Simulation summary

Calculations on Ti₃FeC₄ in Cmmm with r²SCAN yield a magnetic moment of 0.00 μB per formula unit. Calculations on SiP₃H in R3 with r²SCAN yield a magnetic moment of 0.00 μB per formula unit. Calculations on BaCaFeN2 in C2/m with HISS (remark: not the ground state) yield a magnetic moment of 3.0 μB per formula unit. With r2SCAN+rVV10, we obtain for Ni₃TiTe₅ in R3̄m a magnetic moment of 0.00 μB per formula unit. Calculations on Cu2PS4 in I-42m with r²SCAN yield a magnetic moment of 0.85 μB per formula unit. With r²SCAN, we obtain for MgHgCd in I4mm a magnetic moment of 0.00 μB per formula unit. With vdW-DF-cx, we obtain for 1T-Ta2CS2 in P-3m1 a magnetic moment of 0.00 μB per formula unit. With r²SCAN, we obtain for Mg₂HgZn₃ in P6₃/mmc a magnetic moment of 0.00 μB per formula unit. With r²SCAN, we obtain for Cd₅SeS₄ in R3m a magnetic moment of 0.00 μB per formula unit. Calculations on K₂MgTiO₄ in Pca2₁ with r2SCAN+rVV10 yield a magnetic moment of 0.00 μB per formula unit. With r2SCAN+U, we obtain for BiMnPaO6 in P312 a magnetic moment of 0.00 μB per formula unit. Calculations on Sr₂GeTe₂S₂ in P2₁/m with r2SCAN+rVV10 yield a magnetic moment of 0.00 μB per formula unit. With r²SCAN, we obtain for Be6SiO8 in Pnma a magnetic moment of 0.00 μB per formula unit. Calculations on BaFeTe₃ in Aea2 with r2SCAN+rVV10 yield a magnetic moment of 0.00 μB per formula unit. Calculations on Ca₂Al₆O₁₁ in P4₂/mnm with r²SCAN yield a magnetic moment of 0.00 μB per formula unit. Calculations on triclinic WO3 in P-1 with r²SCAN yield a magnetic moment of 0.00 μB per formula unit.